First-principles data

Task: estimate the r2SCAN meta-GGA result for Li2PdBi (space group F-43m).
Answer: unit cell volume 279.5 Å³, number of formula units Z 4 and volume per atom 17.47 Å³

Task: estimate the r2SCAN+rVV10 result for C18H18S4 (space group P21/c).
Answer: unit cell volume (80 atoms) 804.0 Å³

Task: estimate the r2SCAN+U result for Na4Fe3O8 (space group P212121).
Answer: volume of the unit cell (Z = 4) 687.0 Å³

Q: What does r2SCAN meta-GGA give for CaNb2O6 (space group Pbcn)?
A: The unit cell volume (36 atoms) is 452.5 Å³ and the volume per atom is 12.57 Å³.

Task: estimate the DFT (PBEsol) result for MnFePd3Ni3 (space group P2/m).
Answer: conventional cell volume (8 atoms) 100.1 Å³ and volume per atom 12.51 Å³

Q: What does r2SCAN meta-GGA give for BaMgB8 (space group P4mm)?
A: The cell volume V (30 atoms) is 321.9 Å³ and the volume per atom is 10.73 Å³.

Q: What does r2SCAN+rVV10 give for CsAgF4 (space group Cmc21)?
A: The unit-cell volume (24 atoms) is 489.4 Å³ and the volume per atom is 20.39 Å³.

Q: What does DFT-LDA give for LiV4NS4 (space group R-3m)?
A: The volume of the conventional unit cell (hexagonal axes, Z = 3) is 363.0 Å³.

Q: What does OFR2 give for CoAgCuAl (space group Pmmm)?
A: The volume of the conventional unit cell is 51.18 Å³ and the number of formula units Z is 1.

Q: What does DFT (PBE) give for Mg5Fe2Ge5 (space group Cmcm)?
A: The unit cell volume is 871.7 Å³ and the number of atoms in the cell is 48.

Q: What does DFT (PBEsol) give for TiAl2 (space group Cmcm)?
A: The unit-cell volume is 190.0 Å³ and the number of formula units Z is 4.

Q: What does r2SCAN meta-GGA give for MgCu2Al (space group P63/mmc)?
A: The volume of the unit cell (Z = 2) is 117.8 Å³.